DFT results

- La2RhPdZn (P21/m): r2SCAN mean interband ε2 from 800 to 2500 nm 38
- ZrTi3Rh2 (P4mm): r2SCAN mean interband ε2 from 800 to 2500 nm 47
- Y6C2O (C2/m): r²SCAN+rVV10 mean interband ε2 from 800 to 2500 nm 17
- V2IrSi (Immm): r2SCAN mean interband ε2 from 800 to 2500 nm 32
- Sc2NbRu3 (Cmmm): r2SCAN mean interband ε2 from 800 to 2500 nm 18
- Sc2PtS (Cmcm): r2SCAN mean interband ε2 from 800 to 2500 nm 20
- Ru5AuAl6 (Immm): r2SCAN mean interband ε2 from 800 to 2500 nm 25
- TiTeSe (P21/m): r²SCAN+rVV10 mean interband ε2 from 800 to 2500 nm 22
- CuZn3 (Cmcm): r2SCAN mean interband ε2 from 800 to 2500 nm 11
- Pd9Au2Bi (P4/mmm): r2SCAN mean interband ε2 from 800 to 2500 nm 65
- LaPt2SnSb (P4/nmm): r2SCAN mean interband ε2 from 800 to 2500 nm 22
- Sc3NiIr (Pmmn): r2SCAN mean interband ε2 from 800 to 2500 nm 29